{"formula": "CaYPdAu", "sg": "No. 216", "xc": "r2SCAN", "volume [Å³ per atom]": 22.1}